Within HSEsol, Cs2HgPt2Se4 [Fmmm, no. 69] is found to have a cell volume (36 atoms) of 1106 Å³.
Within rSCAN, MgZn2O3 [P63mc, no. 186] is found to have a cell volume of 141.2 Å³ and a number of atoms in the cell of 12.
Ni2AgAl5 [P2, no. 3] was studied in r2SCAN meta-GGA, where its cell volume equals 111.5 Å³, its number of atoms in the cell equals 8 and its volume per atom equals 13.94 Å³.
Within r2SCAN meta-GGA, NaBa3Bi4O12 [Im-3m, no. 229] is found to have a cell volume of 643.6 Å³ and a number of formula units Z of 2.
Tl2TeBr6 [P4/mnc] was studied in r2SCANh, where its cell volume (Z = 2) equals 610.2 Å³.
TlTiSe2 [P63/mmc] was studied in GGA-PBEsol, where its cell volume equals 180.6 Å³ and its number of atoms in the cell equals 8.
Within r2SCAN+rVV10, gold triiodide [P21/c, no. 14] is found to have a cell volume (16 atoms) of 610.4 Å³.
Within DFT-LDA, CdS [P-6m2] is found to have a cell volume (Z = 1) of 39.61 Å³.
Ti2ReB2 [P4/mbm, no. 127] was studied in GGA-PBEsol, where its cell volume (Z = 2) equals 109.2 Å³.
Within r2SCAN+rVV10, Cs2ZnSiS4 [Fddd] is found to have a cell volume of 1882 Å³ and a number of atoms in the cell of 64.
Within SevenNet-0 (machine-learned potential), yttrium orthoaluminate [Imma, no. 74] is found to have a cell volume of 208.8 Å³ and a number of formula units Z of 4.
Within GGA-PBEsol, InN [F-43m] is found to have a cell volume of 124.2 Å³ and a number of formula units Z of 4.
CuZn2AlS4 [I-4, no. 82] was studied in r2SCAN meta-GGA, where its cell volume equals 303.2 Å³, its number of atoms in the cell equals 16 and its volume per atom equals 18.95 Å³.
Hf4RuAg3 [P4/mmm, no. 123] was studied in r2SCAN-L, where its cell volume equals 152.0 Å³, its number of formula units Z equals 1 and its volume per atom equals 19.00 Å³.
Within r2SCAN meta-GGA, Y2Rh2Al [Immm, no. 71] is found to have a cell volume of 200.9 Å³ and a number of atoms in the cell of 10.
SrNi2GaSi [P4/nmm, no. 129] was studied in HSE06 hybrid DFT (remark: doubtful: it relaxed to a cell whose proportions differ from the given one's by over 8%), where its cell volume equals 168.7 Å³ and its number of atoms in the cell equals 10.